DFT results

Formula & Space group & System & Functional & Remark & Result & experimental value \\
\hline
monoclinic CsMoO$_{11}$N$_3$ & C2 & - & r²SCAN & signs depend on the cell's orientation & d16 coefficient for second-harmonic generation 1.26 pm/V; d22 coefficient for second-harmonic generation 0.82 pm/V; d23 coefficient for second-harmonic generation 0.52 pm/V; d14 coefficient for second-harmonic generation 0.04 pm/V & - \\
orthorhombic SnTi$_3$O$_8$ & Immm & holes & r²SCAN + SOC & - & thermopower at 300 K for a doping level of 1e+18 cm⁻³ 581 uV/K; thermopower at 300 K for a doping level of 1e+19 cm⁻³ 383 uV/K; thermopower at 300 K for a doping level of 1e+20 cm⁻³ 194 uV/K; thermopower at 300 K for a doping level of 1e+21 cm⁻³ 56 uV/K & - \\
elemental silver (Ag) & - & - & GGA-PBE & - & elastic modulus C$_{33}$ 111 GPa; elastic modulus C$_{44}$ 41.3 GPa; elastic modulus C$_{66}$ 41.3 GPa & C44 = 46.1 GPa (A1, single crystal, 298 K, adiabatic) \\
hexagonal CuTmO$_2$ & P6$_3$/mmc & - & HSE & 4f levels left out & calculated E$_g$ 3.97 eV & - \\
V2Al3 & C2/m & - & r²SCAN & - & second-order elastic constant C$_{11}$ 274 GPa; second-order elastic constant C$_{12}$ 96.3 GPa; second-order elastic constant C$_{13}$ 51.0 GPa; second-order elastic constant C$_{22}$ 204 GPa; second-order elastic constant C$_{23}$ 130 GPa; second-order elastic constant C$_{33}$ 233 GPa & - \\
Ca8In2SiN4 & Ibam & - & r²SCAN & - & calculated E$_g$^dir 0.35 eV & - \\
orthorhombic IrNi$_2$Mg$_2$Li$_3$O$_8$ & Cmm2 & - & r²SCAN+U & - & shear modulus G 88 GPa; Young modulus 219 GPa & - \\
monoclinic Se$_2$S & C2 & - & r²SCAN+rVV10 & - & bandgap pressure coefficient α$_P$ -189 meV/GPa; calculated band gap volume deformation potential 2.54 eV; calculated volume deformation potential of the minimum direct band gap 3.16 eV; bulk modulus B 13.4 GPa & - \\
trigonal TiRbCsF$_6$ & P312 & - & HSE & - & calculated E$_g$^dir 7.23 eV; calculated electronic band gap E$_g$ with SOC included 7.22 eV & - \\
orthorhombic MnSrF$_4$ & Cmcm & - & HSE & - & calculated E$_g$ 4.50 eV & - \\
hexagonal Th$_5$Ge$_3$ & P6$_3$/mcm & - & r²SCAN & - & ΔE$_f$ -0.65 eV per atom & - \\
orthorhombic Zn$_2$Ni$_2$La$_3$Si$_4$ & Immm & - & r²SCAN & metallic, and in good metals electrons carry most of the heat & K/μ 1.61; longitudinal sound velocity v$_L$ 5.39 km/s; shear-wave speed c$_s$ 3.14 km/s; average sound velocity 3.48 km/s; Θ$_D$ 385 K; κ$_{min}$ 0.90 W m⁻¹ K⁻¹ & - \\
tetragonal Ag$_2$RbBr$_4$ & P4$_2$/mmc & - & r²SCAN+rVV10 & - & principal component of the electric field gradient at the rubidium site 0.50 ×10²¹ V/m²; (V$_{xx}$ − V$_{yy}$)/V$_{zz}$ at the Rb site 0.00; Rb quadrupolar coupling magnitude 1.61 MHz; highest NQR transition frequency for Rb 0.805 MHz; principal component of the electric field gradient at the bromine site -21.5 ×10²¹ V/m²; (V$_{xx}$ − V$_{yy}$)/V$_{zz}$ at the Br site 0.53 & - \\
orthorhombic Fe$_4$Ho$_3$Ge$_4$ & Immm & double counting: fixed, kelvin: 600 & r²SCAN+DMFT at 600 K with a fixed double counting & 4f levels left out & smaller of the magnetic-ion shares of the valence and conduction band edge states in DMFT, taken as 0 when no gap exists or a wide band sets it 0.00 % & - \\
MnAl$_{0.75}$Ir$_{0.25}$ & P4/mmm & disordered solid solution & r²SCAN & - & average sphere-integrated spin moment magnitude per Mn atom 3.46 μ_B & - \\
orthorhombic In$_4$Pt$_4$Y$_3$ & Immm & - & r²SCAN & - & width of the energy range where the principal components of Re ε differ in sign 0.00 eV; average interband ε₂ between 800 and 2500 nm 44 & - \\
monoclinic lithium nitridoborate & - & Be substitutional on B & HSE & - & (1-/0) thermodynamic transition level above the valence band edge 0.98 eV; (1-/0) thermodynamic transition level below the conduction band edge 3.72 eV & - \\
hexagonal Al$_3$LuC$_3$ & P6$_3$/mmc & - & r²SCAN & - & m* of holes parallel to the (001) plane 1.0 m0; m$_h$* along c 0.16 m0 & - \\
hexagonal GaNiZr & P-62c & - & r²SCAN & - & mean atomic volume 15.5 Å³ per atom & - \\
CaLaPd2 & Pmc21 & - & r²SCAN & - & second-order elastic constant C$_{11}$ 88.8 GPa; second-order elastic constant C$_{12}$ 57.1 GPa; second-order elastic constant C$_{13}$ 56.1 GPa; second-order elastic constant C$_{22}$ 93.1 GPa; second-order elastic constant C$_{23}$ 41.7 GPa; second-order elastic constant C$_{33}$ 83.6 GPa & - \\
tetragonal BaLi$_2$Cl$_4$ & I-42d & - & r²SCAN+rVV10 & - & average electron effective mass 0.47 m0 & - \\
TaCoRuGa & F-43m & - & r²SCAN & - & modulus of the Co atomic spin moment with SO coupling 1.38 μ_B; modulus of the Ru atomic spin moment with SO coupling 0.16 μ_B & - \\
orthorhombic ZnNi$_3$Y$_3$ & Cmcm & - & r²SCAN & - & interband part of Im ε(ω) at a photon energy of 3 eV 13; interband part of Im ε(ω) at a photon energy of 5 eV 4.8 & - \\
trigonal WHfSrO$_6$ & P-31c & temp. 300 K & r²SCAN & - & ω at 50% κ$_{ph}$ accumulation (100 nm grains) 59 cm⁻¹; ω at 90% κ$_{ph}$ accumulation (100 nm grains) 184 cm⁻¹ & - \\
rhombohedral In$_2$Hf$_5$C$_3$ & R-3m & - & r²SCAN & - & free-carrier plasma energy without interband screening 3.80 eV; unscreened plasma energy (minimum over polarisation directions) 1.48 eV; lowest bulk plasmon energy 15.73 eV; solar energy absorption of an opaque layer 48 %; T$_{vis}$ of a 10 nm film 26 %; width of the energy range where the principal components of Re ε differ in sign 0.00 eV & - \\
AgNCO & Cm & - & SevenNet-l3i5 (machine-learned potential) & doubtful: it includes the strain energy of another functional's geometry & energy relative to the Cmcm ordering 25.18 meV atom⁻¹ & - \\
cubic AgNiTe & F-43m & in the unit cell of NiCuTe & WC & - & net magnetic moment μ 0.00 μB/atom & - \\
monoclinic BiPb$_2$NaBr$_8$ & P2/m & - & r²SCAN+rVV10 & - & mean atomic volume 34.4 Å³ per atom & - \\
tetragonal VTa$_8$ (110) surface & I4/mmm & 13.8 Å slab & rMS-RPBEl & - & DOS within ~0.2 eV of E$_F$ 1.290 states/eV per atom & - \\
NaMgCoH6 & F-43m & - & r²SCAN & - & ΔE$_f$ -0.30 eV per atom & - \\
tetragonal Cu$_4$OF$_6$ & P4$_2$/nmc & - & r²SCAN+U & - & mean atomic volume 10.6 Å³ per atom & - \\
monoclinic V$_3$MgO$_8$ & P2$_1$/c & - & r²SCAN+U & the magnetic order is undecided & max. atomic moment 0.70 μ_B; saturation magnetisation μ_0M_s 0.08 T; magnetic energy difference ΔE = E$_{other}$ − E$_{FM}$ (lowest-energy other order) 0.0 meV per magnetic atom & - \\